First-principles data

[r2SCAN meta-GGA] Sr2Pt4ZnIn3 (P-4m2): permittivity at 633 nm (ε1) = -11, permittivity at 633 nm (ε2) = 14